## Zr12Sn2WTcO32 (Fmm2, No. 42)
r2SCAN results
magnetic moment per formula unit: 0.00 μB

## Y2Co5Cu5 (Pmmm)
r2SCAN results
magnetic moment per formula unit: 0.00 μB

## Ti6ZnGe (P-6m2, No. 187)
r2SCAN results
remark: the magnetic order is undecided
magnetic moment per formula unit: 0.07 μB

## K2CoCl4F2 (C2/m, No. 12)
r2SCAN+U results
magnetic moment per formula unit: 0.00 μB

## DyAlO3 (R-3c, No. 167)
PBEsol results
remark: other calculations of this phase find no net moment
magnetic moment per formula unit: 5.0 μB

## TiIrCoRu (F-43m, No. 216)
PBEsol+SOC results
remark: another spin order may be lower
magnetic moment per formula unit: 2.93 μB

## Rb24La7WSb16O48 (Cm, No. 8)
r2SCAN results
remark: the magnetic order is undecided
magnetic moment per formula unit: 1.00 μB

## VFe2Sn3 (Cmmm, No. 65)
PBEsol results
remark: another spin order may be lower
magnetic moment per formula unit: 4.24 μB

## Ba3La4O9 (Cc, No. 9)
HSE06 results
magnetic moment per formula unit: 0.00 μB

## Cu2HgO4 (P-1, No. 2)
r2SCAN results
magnetic moment per formula unit: 0.00 μB

## 4H-BaRhO3 (P63/mmc)
r2SCAN results
magnetic moment per formula unit: 1.0 μB

## K2CaHgBiAs (Pmc2_1, No. 26)
r2SCAN+rVV10 results
magnetic moment per formula unit: 0.00 μB

## CsLaSn4S10 (P-1)
r2SCAN+rVV10 results
magnetic moment per formula unit: 0.00 μB

## TlNpH2Br8 (P-1, No. 2)
r2SCAN+rVV10 results
magnetic moment per formula unit: 0.00 μB

## Cs3Fe2Cl9 (P6_3/mmc, No. 194)
r2SCAN+U+rVV10 results
magnetic moment per formula unit: 0.00 μB

## Co3Pd4 (C2/m)
r2SCAN results
magnetic moment per formula unit: 7.47 μB